{"formula": "Cs2USe3", "sg": "Cmcm", "xc": "r²SCAN+rVV10", "electron density of states mass [m_e]": 9.8, "effective density of conduction states at 300 K [per cm³]": 7.7e+20, "distance to the next conduction band of its spin [eV]": 0.07, "hole density of states mass [m_e]": 22, "effective density of valence states at 300 K [per cm³]": 2.5e+21, "distance to the next valence band of its spin [eV]": 0.18}
{"formula": "Zn₅Ag₄Pd", "sg": "P4/mmm, No. 123", "xc": "MACE-MPA-0 (machine-learned potential)", "shear modulus (Hill average) [GPa]": 20.64, "Young's modulus (Hill average) [GPa]": 57.50, "elastic constant C11 [GPa]": 95.56, "elastic constant C12 [GPa]": 84.92, "elastic constant C13 [GPa]": 87.21, "elastic constant C33 [GPa]": 94.60}
{"formula": "Mn(SO₄)₂ (manganese disulfate)", "sg": "R3, No. 146", "xc": "r²SCAN+U", "energy above hull [meV/atom]": 46, "density [g/cm³]": 3.07}
{"formula": "AgMgAsO4", "sg": "I-4", "case": "F on O's site, in equilibrium with the phases into which the crystal would decompose", "xc": "r²SCAN with HSE06 band edges", "formation energy with Fermi level at valence band top (charge +1) [eV]": -0.05, "formation energy with Fermi level at valence band top (charge -1) [eV]": 4.28}
{"formula": "Y₆LaTe₈", "sg": "Fm3̄m, No. 225", "xc": "r²SCAN+rVV10", "shear modulus [GPa]": 33.2, "Young's modulus [GPa]": 83.7, "Poisson ratio": 0.26, "density [g/cm³]": 6.08, "hydrostatic bulk modulus [GPa]": 58.4, "universal anisotropy index": 1.8}
{"formula": "Sn₃CuAu(010) surface", "sg": "P1̄, No. 2", "case": "13.8 Å thick layer", "xc": "HSE", "density of states within about 0.2 eV of the Fermi level [states/eV per atom]": 0.378}
{"formula": "Li5Fe2Cr5O12", "sg": "C2", "xc": "PBE+U", "largest spin moment on one atom [μB]": 3.710}
{"formula": "Bi₂IrCa", "sg": "P4/nmm, No. 129", "xc": "r²SCAN+rVV10", "width of hyperbolic range [eV]": 0.00, "mean interband ε2 from 800 to 2500 nm": 30}
{"formula": "Pm-3m HoMg(100) on C2/m TaTe2(20-1)", "xc": "r²SCAN+rVV10", "work of separation [J/m²]": 1.93, "shortest distance across [Å]": 2.97, "contact potential [eV]": -1.91}
{"formula": "C₃₄H₂₀", "sg": "C2, No. 5", "xc": "r²SCAN+rVV10", "nearest neighbours (C–H) [Å]": 1.06, "nearest neighbours (C–C) [Å]": 1.21}
{"formula": "InScSe₂(112̄0) surface", "sg": "R3m, No. 160", "case": "9.6 Å thick layer", "xc": "LDA", "computed smallest direct gap [eV]": 0.867}
{"formula": "CaBO2(OH)", "sg": "P21/c", "case": "holes", "xc": "HSE06 with spin–orbit coupling", "Seebeck coefficient at 600 K (doping 1e+18 per cm³) [μV/K]": 801, "Seebeck coefficient at 600 K (doping 1e+19 per cm³) [μV/K]": 603, "Seebeck coefficient at 600 K (doping 1e+20 per cm³) [μV/K]": 404, "Seebeck coefficient at 600 K (doping 1e+21 per cm³) [μV/K]": 207}
{"formula": "α-quartz-type gallium(III) arsenate", "sg": "P3₁21, No. 152", "xc": "revPBE+D3, Reuss's bound, as under hydrostatic pressure", "bulk modulus [GPa]": 37}
{"formula": "Ta₂Zr₂HfO₁₁", "sg": "Pnma, No. 62", "xc": "r²SCAN", "bulk modulus [GPa]": 227}
{"formula": "Im3̄m Ra(110) on a P4₂/mnm GeO₂(100) substrate", "xc": "r²SCAN+rVV10", "shortest distance across [Å]": 2.57, "interface dipole [eV]": -3.69}
{"formula": "Pt₅Sr₂Ge₄", "sg": "Fmmm, No. 69", "xc": "r²SCAN", "plasma frequency [eV]": 3.78, "rms Fermi velocity [×10⁵ m/s]": 4.83, "resistivity times mean free path [×10⁻¹⁶ Ω m²]": 18.4, "lowest plasma frequency [eV]": 2.65, "highest plasma frequency [eV]": 5.28, "resistivity times mean free path along best axis [×10⁻¹⁶ Ω m²]": 10.8}